S on O's site next to interstitial K in alpha-quartz SiO2 (space group P3221) was studied in PBE0 (remark: S_O–K_i(+1) is lower with its parts further apart), where its binding energy of the complex (S(O)^{0} + K(i)^{1+} ⇌ (S(O)-K(i))^{1+}, isolated defects minus complex) equals 0.02 eV.

A nearest-neighbor V(O)–V(Y) pair in cubic Y2O3 (space group No. 206) was studied in HSE06, where its binding energy of the complex (V(O)^{2+} + V(Y)^{3-} ⇌ (V(O)-V(Y))^{1-}, isolated defects minus complex) equals 2.82 eV, its binding energy of the complex (V(O)^{1+} + V(Y)^{3-} ⇌ (V(O)-V(Y))^{2-}, isolated defects minus complex) equals 1.52 eV and its binding energy of the complex (V(O)^{0} + V(Y)^{3-} ⇌ (V(O)-V(Y))^{3-}, isolated defects minus complex) equals 0.29 eV.